Calculated properties

| Crystal | Space group | Case | Theory | Remark | Result | measured |
|---|---|---|---|---|---|---|
| tetragonal SrGe₂Bi | P4/mmm | - | DFT-PBEsol | - | lowest optical-branch frequency at the BZ center (negative for an imaginary mode) -61.22 cm-1 | - |
| orthorhombic AlGa₂Ir | Cmcm | - | DFT-r2SCAN | - | ρλ along the worst axis 22.3 ×10⁻¹⁶ Ω m² | - |
| monoclinic Rh₇Y₃Si₄ | C2/m | - | DFT-r2SCAN | - | ω_p 2.39 eV; root-mean-square Fermi velocity 3.11 ×10⁵ m/s; figure of merit ρ_0λ 30.1 ×10⁻¹⁶ Ω m²; plasma frequency along the direction where it is lowest 1.77 eV; ω_p,max 3.04 eV; resistivity–mean free path product along the best axis 20.4 ×10⁻¹⁶ Ω m² | - |
| trigonal KRbSeO₃ | P3̄m1 | - | DFT-r2SCAN | - | number of electrons in occupied 2p states per O atom 5.0; band center ε_2p − E_VBM of occupied O states -1.97 eV | - |
| Zr5VC6 | C2/m | - | DFT-r2SCAN | - | shortest center-to-vertex distance in the Zr coordination polyhedron 2.306 Å; longest Zr–neighbour distance in the first coordination sphere 2.394 Å | - |
| orthorhombic InAu₅Pd₂ | Pbam | - | DFT-r2SCAN | - | ΔE_f -0.23 eV per atom | - |
| rhombohedral PuK₆O₆ | R3̄ | - | r²SCAN+U | - | E above hull 0.0 meV atom⁻¹; ρ 3.92 g/cm^3 | - |
| LiBiO3 | Pccn | - | DFT-HSE06 | - | calculated smallest valence-to-conduction band separation at the same k-point 1.70 eV; calculated band gap including spin-orbit coupling 1.74 eV; ρ 7.53 g/cm^3; energy relative to competing phases 21 meV atom⁻¹ | optical gap = 1.8 eV (diffuse reflectance) |
| trigonal Sn₂Li₂Te₃ | P3̄m1 | - | DD-RSH-CAM with spin-orbit coupling | - | calculated smallest vertical gap relative to the band gap E_g, both from DD-RSH-CAM 0.00 eV | - |
| cubic C | Fd3̄m | Sn–Sn defect pair (Sn_{C}–Sn_{C}) | DFT-r2SCAN | Sn_C–Sn_C(-2) may not be converged | metastable (-/2-) CTL above the VBM 3.71 eV | - |
| orthorhombic WVB₄ | Pmmm | -1% strain applied along the [100] axis | DFT-HSE06 | - | density of states within about 0.2 eV of the Fermi energy 0.307 states/eV per atom; E_strained − E_unstrained 1.655 meV atom⁻¹; uniaxial normal stress (compression negative) -6.375 GPa | - |
| orthorhombic Al₃CuSc₃ | Imm2 | - | DFT-r2SCAN | - | spontaneous magnetization 0.067 T; spin polarisation at the Fermi level 16 % | - |
| trigonal Np₂Se | P3̄m1 | - | DFT-r2SCAN | - | mean atomic volume 19.9 Å³/atom | - |
| Fm3̄m Au(100)/Pnma Sn₂S₃(001) interface | - | - | r²SCAN+rVV10 | - | shortest interatomic distance across the interface 2.39 Å; interfacial dipole shift 0.36 eV | - |
| orthorhombic Ni₂Co | Immm | - | DFT-r2SCAN | - | real relative permittivity (n² − k²) at 633 nm -11; dielectric loss factor ε″ at 633 nm wavelength 24 | - |
| tetragonal Mg₃SrBa₂ | P4/mmm | - | DFT-r2SCAN | - | unscreened intraband plasma energy 3.70 eV; lowest unscreened intraband plasma energy over electric-field directions 3.38 eV; energy of the lowest-lying plasmon 7.67 eV; plasmonic quality factor −ε_1/ε_2 at 633 nm 0.22; solar absorptance α_s (opaque) 39 %; visible transmittance T_vis at a film thickness of 10 nm 36 % | - |
| tetragonal Cu₂YO₄ | I4₁/a | - | r²SCAN+U | - | mean atomic volume 10.9 Å³/atom | - |
| trigonal Al₂LuYO₆ | P3̄m1 | - | PBE0-1/3 | - | calculated smallest direct gap 7.234 eV; median energy of optical excitations 13.97 eV | - |
| orthorhombic InPbI₂Cl | Cmcm | - | r²SCAN+rVV10 | - | I-site V_zz -16.9 ×10²¹ V/m²; electric field gradient asymmetry η at the iodine nucleus 0.02; abs(C_Q) for I 282 MHz; highest nuclear quadrupole resonance frequency of iodine 84.4 MHz; Cl-site V_zz 4.55 ×10²¹ V/m²; electric field gradient asymmetry η at the chlorine nucleus 0.44 | - |
| monoclinic SnZnSbAs | Cc | Mn-for-Sn substitution (Mn_{Sn}), under the most favorable growth conditions for the defect | r²SCAN+rVV10 with HSE06 band edges | further charges may be stable | charge-state -2 formation energy (E_F at the VB maximum) 1.43 eV | - |
| PtMnTe4 | P2/m | - | DFT-HSE06 | not the ground state | density of states within about 0.2 eV of the Fermi energy 0.308 states/eV per atom; spin polarization around the Fermi energy 56.12 %; largest local spin magnetic moment μ_spin 4.160 μB | - |
| monoclinic PdZnBr₆ | C2/m | - | r²SCAN+rVV10 | - | average Bader volume of Zn 11.4 Å3; average Bader volume of Pd 14.1 Å3; average Bader volume of Br 34.4 Å3 | - |
| Cs2NbBr4F2 | C2/m | - | r²SCAN+rVV10 | - | number of electrons in occupied 2p states per F atom 5.5; band center ε_2p − E_VBM of occupied F states -5.92 eV | - |
| (Bi₀.₇₅As₀.₂₅)₂S₃ | Pnma | configurationally random alloy | DFT-HSE06 | - | calculated band gap including spin-orbit coupling 1.66 eV; calculated smallest valence-to-conduction band separation at the same k-point 2.21 eV | - |
| orthorhombic PtSr₂O₄ | Pbca | gap: HSE06, wavelength: 589, thickness: 500 | r²SCAN with independent particles and HSE06's gap, at long wavelengths | - | long-wavelength refractive index (IPA) 2.38; long-wavelength birefringence in the independent-particle approximation 0.238 | - |
| Fe3Ir2Ni5 | P3m1 | +1.5% uniaxial strain along [0001] | PET-OMat-S (machine-learned potential) | - | mean atomic volume 12.2 Å³/atom | - |
| monoclinic Hf₂NaK₃Se₆ | C2/m | - | r²SCAN+rVV10 shifted to the HSE06 gap | - | n(589 nm, E ⊥ ab) 2.49; index of refraction for b-polarized light (589 nm) 2.71; index of refraction along a at a wavelength of 589 nm 2.74 | - |
| cubic SnRhNiY | F4̄3m | - | DFT-r2SCAN | - | DOS(E_F) (with SOC) 0.52 per eV per atom | - |
| tetragonal ZrGeSb(001) slab | P4/nmm | - | DFT-r2SCAN | on (001), next to Sb | r2SCAN E_act for surface dissociation of H₂ (gas-phase initial state) 1.011 eV; energy of dissociatively adsorbed H₂ with adjacent fragments, using the r²SCAN functional -0.07 eV; energy of the H₂ dissociation transition state with the r2SCAN functional 1.01 eV | - |
| hexagonal Re₄Zr₉B | P6₃/mmc | - | DFT-r2SCAN | - | R at λ = 450 nm 55 %; R at λ = 550 nm 56 %; R at λ = 633 nm 55 %; R at λ = 650 nm 55 % | - |
| C16H14Cl2N4OZn | P-1 | - | r²SCAN+rVV10 shifted to the HSE06 gap | - | principal refractive index at 589 nm (22° from b) 1.74; refractive index at 10° from [001] at a wavelength of 589 nm 1.78; principal refractive index at 589 nm (39° from a) 1.82 | - |
| hexagonal Ir₃ZrB₄(112̄0) slab | P6₃/m | half a layer of B termination above half a layer of Ir and Ir and, on the other side, B termination above half a layer of Ir, half a layer of B and 2 Ir | DFT-r2SCAN | - | γ_avg 2.40 J/m^2; average isotropic surface stress (positive = tensile) 3.2 N/m | - |